Computed values

In2Bi2Sb2Se9 in C2/m was studied in rev-vdW-DF2, where its volume of the unit cell equals 823.4 Å³, its number of atoms in the cell equals 30 and its volume per atom equals 27.45 Å³.